Computed values

crystal & space group & case & functional & remark & result & observed \\
\hline
R-3m PdCoO$_{2}$(0001) grown on Pm-3n Nb$_{3}$Ge(110), lattice match 2 & - & - & r2SCAN+rVV10 & - & work of separation W$_{sep}$ 5.86 J/m²; shortest interfacial contact distance 2.51 Å; CPD 0.838 eV & - \\
hexagonal Mg$_{2}$Co$_{3}$O$_{8}$ & P6$_{3}$mc & - & r2SCAN+U & - & N$_{v}$ at 300 K 9.9e+20 cm⁻³; energy separation to the next valence band of the same spin 0.00 eV; splitting between the highest spin-up and highest spin-down valence states 0.24 eV & - \\
monoclinic Ba$_{2}$Ag$_{5}$BiSe$_{5}$S & Cm & - & r²SCAN & - & ρ 6.646 g/cm3; average nearest-neighbour interatomic distance 2.761 Å; cell parameter a 14.21 Å; lattice constant b 4.375 Å; lattice parameter c 11.69 Å; conventional unit-cell parameter β 94.60 ° & - \\
orthorhombic Pd$_{8}$SnBi$_{2}$ & Immm & - & r²SCAN & - & main component V$_{zz}$ of the EFG tensor at Sn -3.67 ×10²¹ V/m²; asymmetry parameter of the electric field gradient at Sn 0.68; main component V$_{zz}$ of the EFG tensor at Bi -19.3 ×10²¹ V/m²; asymmetry parameter of the electric field gradient at Bi 0.46; magnitude of the Bi quadrupole coupling constant 197 MHz; highest nuclear quadrupole resonance frequency of bismuth 32.3 MHz & - \\
rhombohedral Cd$_{2}$YSbO$_{6}$ & R3 & on the lattice of Cd2YBiO6 & GW (G0W0 from r2SCAN) & - & theoretical direct gap E$_{g}$,dir 3.208 eV & - \\
cubic Ca$_{4}$Al$_{6}$O$_{13}$ & I-43m & at 600 K & r²SCAN & - & median group velocity of heat-carrying phonons 3.3 km s⁻¹ & - \\
monoclinic MgGe$_{2}$O$_{5}$ & C2/c & - & r²SCAN & has imaginary modes & high-frequency dielectric constant 3.47; refraction index 1.86; optical birefringence 0.041; normal-incidence reflectance below the band gap 0.091; electronic dipole polarizability 9.11 Å³ per formula unit; highest LO frequency of the IR-active modes 909 cm-1 & - \\
MgFeP2O7 & P-1 & - & r2SCAN+U & - & nearest-neighbour bond length d(P–O) 1.50 Å; nearest-neighbour bond length d(Fe–O) 1.96 Å; nearest-neighbour bond length d(Mg–O) 1.99 Å & - \\
tetragonal SnSi$_{7}$ & P-4m2 & -0.5% biaxial strain in the (001) plane & r²SCAN & - & (001) out-of-plane strain 0.373 % & - \\
Ca5V3O13 & P63/m & - & r²SCAN & without LO-TO splitting & ω$_{max}$(Γ) 950 cm-1 & - \\
rhombohedral CdIn$_{4}$P$_{4}$S & R3m & - & r2SCAN + SOC & The undoped crystal's own electrons and holes change the coefficient by 10 μV/K or more up to 10¹⁸ per cm³ at 900 K, and the second set's often at heavier doping and lower temperature too. Those values hang on the gap, and on giving electrons and holes the same relaxation time. r2SCAN usually makes a gap too narrow. HSE06 gives these bands a gap of 1.28 eV & undoped Seebeck coefficient at 600 K -609 μV K⁻¹; undoped Seebeck coefficient at 900 K -405 μV K⁻¹ & - \\
orthorhombic TiAg$_{2}$Zn$_{4}$ & Cmmm & - & r²SCAN & - & m(Ti) 0.83 μ_B & - \\
monoclinic Ba$_{3}$In$_{4}$Ge$_{2}$ & C2/m & - & r²SCAN & - & worst-axis ρ$_{0λ}$ 63.7 ×10⁻¹⁶ Ω m² & - \\
MnPd2 & Pnma & - & r²SCAN & - & net magnetic moment μ 0.00 μB per atom & - \\
orthorhombic Ti$_{2}$MnCo$_{3}$ & Cmmm & - & r²SCAN & - & d ln M/d ln V 1.12; bulk modulus of elasticity 164 GPa & - \\
trigonal Co$_{2}$Ir & P-3m1 & - & r²SCAN & - & ρ 14.05 g/cm3; cohesive energy per atom 5.44 eV/atom; DOS at the Fermi level 0.90 per eV per atom & - \\
triclinic TiNbF$_{6}$ & P-1 & - & r2SCAN+U & - & net magnetic moment μ 0.38 μB per atom & - \\
stronadelphite (Sr$_{5}$(PO$_{4}$)$_{3}$F) & - & - & r²SCAN & - & per-atom electron population of the occupied P(3p) states 1.0; phosphorus 3p band centre (filled states only, valence band top at zero) -4.48 eV; per-atom electron population of the occupied O(2p) states 5.1; oxygen 2p band centre (filled states only, valence band top at zero) -2.16 eV; per-atom electron population of the occupied F(2p) states 5.8; fluorine 2p band centre (filled states only, valence band top at zero) -2.56 eV & - \\
WNi9In2 & P4/mmm & - & r²SCAN & - & mean Bader charge on tungsten atoms 0.85 e; mean Bader charge on nickel atoms -0.21 e; mean Bader charge on indium atoms 0.53 e & - \\
AlIr2O6 & P42/mnm & - & r²SCAN & - & volume 10.0 Å³/atom & - \\
CsLa(SeO4)2 & P-3 & - & r²SCAN & - & mean Bader charge on cesium atoms 0.92 e; mean Bader charge on lanthanum atoms 2.33 e; mean Bader charge on selenium atoms 3.00 e; mean Bader charge on oxygen atoms -1.16 e & - \\
tetragonal Mg$_{3}$GeTe$_{4}$ & I-42m & - & r2SCAN+rVV10 & - & per-atom electron population of the occupied Ge(4s) states 2.0; germanium 4s band centre (filled states only, valence band top at zero) -7.22 eV; per-atom electron population of the occupied Ge(4p) states 2.0; per-atom electron population of the occupied Te(5s) states 1.8; tellurium 5s band centre (filled states only, valence band top at zero) -11.27 eV; per-atom electron population of the occupied Te(5p) states 5.1 & - \\
β-(Al0.125Ga0.875)2O3/β-(Al0.375Ga0.625)2O3 heterostructure, pseudomorphic on β-(Al0.375Ga0.625)2O3(010) & - & - & a dielectric-dependent hybrid + SOC & this method failed a lab check: barrier for holes & valence band discontinuity ΔE$_{v}$ (positive if higher in β-(Al0.125Ga0.875)2O3) -0.008 eV & - \\
TaNb2MoC4 & P-1 & C2/m order & HSE06 & - & theoretical band gap E$_{g}$ 0.00 eV & - \\
monoclinic K$_{2}$PbCu$_{2}$Br$_{6}$ & C2/m & - & r2SCAN+rVV10 & - & theoretical band gap E$_{g}$ 2.02 eV & - \\
triclinic In$_{27}$Bi$_{25}$O & P1 & (001) surface plane & RPBE & - & hydrogen adsorption energy calculated with the RPBE functional -0.33 eV; E$_{ads}$ of OH (RPBE) 0.21 eV; RPBE ΔΔE_ads (H − OH) -0.55 eV & - \\
trigonal AuB & P-3m1 & - & LAK & - & near-Fermi-level density of states (DOS, window half-width ≈ 0.2 eV) 0.328 states/eV per atom; mean magnitude of the group velocity on the Fermi surface 8.823 10⁵ m/s & - \\
sanguite (KCuCl$_{3}$) & - & - & r2SCAN+U+rVV10 & - & mean Bader charge on potassium atoms 0.86 e; mean Bader charge on copper atoms 1.00 e; mean Bader charge on chlorine atoms -0.62 e & - \\
β-RuP$_{4}$ & - & holes & r2SCAN + SOC & The undoped crystal's own electrons and holes change the coefficient by 10 μV/K or more up to 10¹⁸ per cm³ at 900 K, and the second set's often at heavier doping and lower temperature too. Those values hang on the gap, and on giving electrons and holes the same relaxation time. r2SCAN usually makes a gap too narrow. HSE06 gives these bands a gap of 1.92 eV & S at carrier concentration 1e+18 cm⁻³ and T = 600 K 700 μV K⁻¹; S at carrier concentration 1e+19 cm⁻³ and T = 600 K 502 μV K⁻¹; S at carrier concentration 1e+20 cm⁻³ and T = 600 K 306 μV K⁻¹; S at carrier concentration 1e+21 cm⁻³ and T = 600 K 126 μV K⁻¹ & - \\
rhombohedral Ag$_{5}$Sn & R32 & +3.6% biaxial strain in the (10-10) plane & HSE06 & doubtful: the k-mesh, or the interpolation on it, may be too coarse & near-Fermi-level density of states (DOS, window half-width ≈ 0.2 eV) 0.204 states/eV per atom & - \\
Ca5Al2Sb6 & Pbam & - & G0W0 with spin-orbit coupling & - & theoretical band gap E$_{g}$ 0.77 eV & band gap = 0.5 eV \\
orthorhombic CdZnSe$_{2}$ & Pmn2$_{1}$ & selenium monovacancy (V$_{Se}$), site 2a at 0 0.1 0.61 & HSE06 & - & (2+/0) level relative to the valence band maximum 0.73 eV; (2+/0) level's depth below the conduction band minimum 1.12 eV & - \\